Within GGA-PBEsol, Ta3TiRu4Ni4Pt4 (Immm) is found to have a unit-cell volume (32 atoms) of 439.1 Å³. Within r²SCAN, TaNi2B2 (Cmc21) is found to have a unit-cell volume (20 atoms) of 193.0 Å³. Co4PtFeMn4 (P4mm) was studied in HISS (remark: doubtful), where its unit-cell volume equals 144.3 Å³ and its number of formula units Z equals 1. Ga5BP6 (Pmm2) was studied in GGA-PBEsol, where its unit-cell volume (12 atoms) equals 221.7 Å³. Within r²SCAN, In2HgSeTe3 (P1) is found to have a unit-cell volume of 242.3 Å³ and a number of atoms in the cell of 7. K2GeF6 (P-3m1) was studied in SevenNet-0 (machine-learned potential), where its unit-cell volume equals 136.6 Å³ and its number of atoms in the cell equals 9. Mg2ZrSnS6O24 (R3) was studied in r2SCANh, where its unit-cell volume (hexagonal axes) equals 1405 Å³ and its number of formula units Z equals 3. Within r²SCAN, Au8Zn2Sn (C2/m) is found to have a unit-cell volume (22 atoms) of 387.3 Å³ and a volume per atom of 17.60 Å³. BaGe2O4 (P21/c) was studied in r²SCAN, where its unit-cell volume equals 523.6 Å³ and its number of formula units Z equals 4. RaSe2 (C2/c) was studied in r²SCAN, where its unit-cell volume (Z = 4) equals 436.8 Å³. PdNiK2F6 (P4/mmm) was studied in r2SCAN+U, where its unit-cell volume (Z = 1) equals 142.7 Å³. zinc blende SnC was studied in PET-MAD-S 1.6 (machine-learned potential), where its unit-cell volume (8 atoms) equals 128.8 Å³. Within GGA-PBEsol, MgSrSi (F-43m) is found to have a unit-cell volume (12 atoms) of 333.6 Å³ and a volume per atom of 27.80 Å³. ZnCu2O4 (I41/amd) was studied in r²SCAN, where its unit-cell volume equals 305.8 Å³, its number of formula units Z equals 4 and its volume per atom equals 10.92 Å³. Within PET-OMat-S (machine-learned potential), Pd3Ta (Pm-3m) is found to have a unit-cell volume (4 atoms) of 62.77 Å³. Within rVV10, SiGeO4 (I41/a) is found to have a unit-cell volume of 272.4 Å³ and a number of formula units Z of 4. Al2SiO5 (Cmcm) was studied in SCAN+rVV10, where its unit-cell volume (32 atoms) equals 292.2 Å³. gamma-P3N5 (Imm2) was studied in r²SCAN, where its unit-cell volume (16 atoms) equals 149.9 Å³. Within r2SCAN+rVV10, Cs2AuBi (Cmme) is found to have a unit-cell volume (Z = 4) of 700.2 Å³ and a volume per atom of 43.76 Å³. Within TM, NiPtBa2S6 (Fm-3m) is found to have a unit-cell volume (Z = 4) of 836.3 Å³. Pd2Si (P4/nmm) was studied in HISS, where its unit-cell volume equals 86.15 Å³, its number of atoms in the cell equals 6 and its volume per atom equals 14.36 Å³. Within GGA-PBEsol, Al8AgTi2 (P4/mmm) is found to have a unit-cell volume (11 atoms) of 179.4 Å³ and a volume per atom of 16.31 Å³. Within TM, Rh2TaMg (P4/mmm) is found to have a unit-cell volume of 61.51 Å³, a number of formula units Z of 1 and a volume per atom of 15.38 Å³. Within r2SCAN+U, FeCsO2 (P42/mnm) is found to have a unit-cell volume (48 atoms) of 1072 Å³.